DFT results

Na3InThO5 (Cm, No. 8) by DFT (r2SCAN) => enthalpy of formation -2.4 eV per atom